Compound & Space group & Method & Result \\
\hline
MnZn$_{4}$Se$_{5}$ & R3m & MACE-MPA-0 (machine-learned potential) & cell volume V (hexagonal axes, 30 atoms) 726.1 Å³ \\
LaNiZnGa & R3m & PET-OMat-S (machine-learned potential) & cell volume V (hexagonal axes) 239.5 Å³; number of formula units Z 3 \\
Pt$_{2}$Te$_{3}$ & R$\bar{3}$m & r2SCAN+D3(BJ) & cell volume V (hexagonal axes) 713.7 Å³; number of atoms in the cell 30 \\
1T-PtS2 & P-3m1 & r2SCAN+D3(BJ) & cell volume V (Z = 1) 55.59 Å³; volume per atom 18.53 Å³ \\
TlCu2InCl6 & R-3 & r²SCAN & cell volume V (hexagonal axes, 30 atoms) 831.2 Å³ \\
cubic Laves phase SrPd$_{2}$ & Fd$\bar{3}$m & r²SCAN & cell volume V (24 atoms) 485.0 Å³ \\
Ti$_{3}$VN$_{4}$ & Pm$\bar{3}$m & r²SCAN & cell volume V 75.41 Å³; number of atoms in the cell 8; volume per atom 9.427 Å³ \\
β-selenium(IV) chloride & - & r2SCAN-L & cell volume V (Z = 16) 2250 Å³ \\